{"formula": "Cu5Mg6Rh", "sg": "Cmmm", "xc": "DFT (r2SCAN)", "colour CIELAB (L*)": 88, "colour CIELAB (a*)": 0.00, "colour CIELAB (b*)": 2, "colour CIELAB (C*)": 2}
{"formula": "BaPd2In2Ga", "sg": "P4/mmm", "xc": "DFT (r2SCAN)", "colour CIELAB (L*)": 82, "colour CIELAB (a*)": -4, "colour CIELAB (b*)": 7, "colour CIELAB (C*)": 8}
{"formula": "Ti4InC2Bi", "sg": "P-6m2", "xc": "DFT (r2SCAN)", "colour CIELAB (L*)": 77, "colour CIELAB (a*)": 1, "colour CIELAB (b*)": 9, "colour CIELAB (C*)": 10}
{"formula": "Au2Bi2Sb", "sg": "R-3m", "xc": "r2SCAN+rVV10", "colour CIELAB (L*)": 95, "colour CIELAB (a*)": 0.00, "colour CIELAB (b*)": 0.00, "colour CIELAB (C*)": 0.00}
{"formula": "CdEuPb", "sg": "P6_3mc", "xc": "DFT (r2SCAN)", "colour CIELAB (L*)": 83, "colour CIELAB (a*)": -3, "colour CIELAB (b*)": 2, "colour CIELAB (C*)": 4}
{"formula": "rock-salt ErSb", "sg": "Fm-3m", "xc": "r2SCAN+rVV10", "colour CIELAB (L*)": 69, "colour CIELAB (a*)": 1, "colour CIELAB (b*)": 1, "colour CIELAB (C*)": 1}
{"formula": "Sb5Sm3Ti", "sg": "P6_3/mcm", "xc": "r2SCAN+rVV10", "colour CIELAB (L*)": 77, "colour CIELAB (a*)": 4, "colour CIELAB (b*)": 2, "colour CIELAB (C*)": 5}
{"formula": "Ag2Ga7La3", "sg": "R-3m", "xc": "DFT (r2SCAN)", "colour CIELAB (L*)": 83, "colour CIELAB (a*)": -1, "colour CIELAB (b*)": 0.00, "colour CIELAB (C*)": 1}